Simulation summary

Q: What does r²SCAN give for Zr2TaRh [P4/mmm]?
A: The total DOS at the Fermi energy calculated with SOC is 0.75 per eV per atom and the spin-orbit-corrected cohesive energy E_coh is 6.38 eV/atom.

Q: What does r²SCAN give for SrPdCuSn₂ [I-4m2]?
A: The total DOS at the Fermi energy calculated with SOC is 0.45 per eV per atom.

Q: What does r²SCAN give for HfTiMoCu [F-43m]?
A: The total DOS at the Fermi energy calculated with SOC is 0.74 per eV per atom.

Task: estimate the r²SCAN result for HfZr₅ [Cmmm].
Answer: total DOS at the Fermi energy calculated with SOC 1.44 per eV per atom and spin-orbit-corrected cohesive energy E_coh 5.59 eV/atom

Task: estimate the r2SCAN+rVV10 result for La₆Sb₃AsS₂ [C2/m].
Answer: total DOS at the Fermi energy calculated with SOC 0.37 per eV per atom

Task: estimate the r2SCAN+rVV10 result for Ba₂AgZn₃Bi₄ [P-4m2].
Answer: total DOS at the Fermi energy calculated with SOC 0.32 per eV per atom

Task: estimate the r2SCAN+rVV10 result for Sr₃Ir [Cmcm].
Answer: total DOS at the Fermi energy calculated with SOC 0.60 per eV per atom

Q: What does r²SCAN give for HfTi₂PdN [P4/mmm]?
A: The total DOS at the Fermi energy calculated with SOC is 0.46 per eV per atom.

Task: estimate the r²SCAN result for CaEu2IrO6 [P21/c].
Answer: total DOS at the Fermi energy calculated with SOC 0.82 per eV per atom

Q: What does r2SCAN+rVV10 give for Bi₃TeSe₃ [P2₁/m]?
A: The total DOS at the Fermi energy calculated with SOC is 0.34 per eV per atom.

Q: What does r²SCAN give for Hf4CuGe [I422]?
A: The total DOS at the Fermi energy calculated with SOC is 1.13 per eV per atom.

Q: What does r²SCAN give for Mg₆Ir₂Pt [P-3m1]?
A: The total DOS at the Fermi energy calculated with SOC is 0.21 per eV per atom and the spin-orbit-corrected cohesive energy E_coh is 3.56 eV/atom.

Q: What does r²SCAN give for PdPt₆Zn [P4/mmm]?
A: The total DOS at the Fermi energy calculated with SOC is 1.03 per eV per atom.

Task: estimate the r²SCAN result for Y2Au3Al4Sn [P-4m2].
Answer: total DOS at the Fermi energy calculated with SOC 0.30 per eV per atom

Task: estimate the r2SCAN+rVV10 result for BaRh₂Sb [R-3m].
Answer: total DOS at the Fermi energy calculated with SOC 0.42 per eV per atom

Q: What does r²SCAN give for VWIr₃ [P-1]?
A: The total DOS at the Fermi energy calculated with SOC is 0.75 per eV per atom and the spin-orbit-corrected cohesive energy E_coh is 6.65 eV/atom.

Task: estimate the r²SCAN result for HfTa2C3 [Immm].
Answer: total DOS at the Fermi energy calculated with SOC 0.26 per eV per atom and spin-orbit-corrected cohesive energy E_coh 8.16 eV/atom

Task: estimate the r2SCAN+rVV10 result for Pt₂TeS₆ [P-31m].
Answer: total DOS at the Fermi energy calculated with SOC 0.06 per eV per atom

Task: estimate the r²SCAN result for Pd₆Sn₂Se [P-62m].
Answer: total DOS at the Fermi energy calculated with SOC 0.28 per eV per atom

Q: What does r²SCAN give for Y2Ru3Ir [P63/mmc]?
A: The total DOS at the Fermi energy calculated with SOC is 0.84 per eV per atom and the spin-orbit-corrected cohesive energy E_coh is 5.96 eV/atom.